1. Li$_2$ScSbS$_4$ in C2/m: vdW-DF unit cell volume 326.1 Å³, number of atoms in the cell 16, volume per atom 20.38 Å³
2. Nd$_2$Co$_3$Al$_9$ in Cmcm: r²SCAN unit cell volume 902.2 Å³, number of atoms in the cell 56
3. SrCa$_3$Zn$_2$ in P4mm: r2SCAN+SOC volume of the conventional unit cell 191.9 Å³, number of formula units Z 1, volume per atom 31.99 Å³
4. LaTl$_5$S$_4$ in C2/m: r²SCAN cell volume (20 atoms) 618.4 Å³
5. BiAl2Sn3P2Se4S8I in P1: r2SCAN+rVV10 volume of the unit cell (Z = 1) 600.2 Å³
6. NH$_4$Li$_2$Be$_2$F$_7$ in Pnma: r2SCAN+rVV10 volume of the unit cell 567.7 Å³, number of formula units Z 4
7. C$_{15}$H$_{13}$ClN$_2$O$_2$ in P$\bar{1}$: r2SCAN+rVV10 cell volume V 640.2 Å³, number of formula units Z 2, volume per atom 9.700 Å³
8. Hg$_4$SeTe$_3$ in I$\bar{4}$2m: LDA volume of the unit cell 514.9 Å³, number of formula units Z 2